Al<sub>2</sub>Cu<sub>2</sub>Si<sub>5</sub>Se<sub>6</sub>S<sub>4</sub> in C2 by r²SCAN+rVV10 → unit cell volume (Z = 2) 882.7 Å³
Ir<sub>2</sub>SrSi<sub>2</sub> in I4/mmm by PBE → unit-cell volume (Z = 2) 180.3 Å³, volume per atom 18.03 Å³
Zn<sub>2</sub>Be<sub>2</sub>TeS<sub>3</sub> in Cm by BEEF-vdW → cell volume V 311.4 Å³, number of formula units Z 2
CuAu-I-type GaSb<sub>0.5</sub>As<sub>0.5</sub> by r2SCAN → cell volume V 102.9 Å³, number of atoms in the cell 4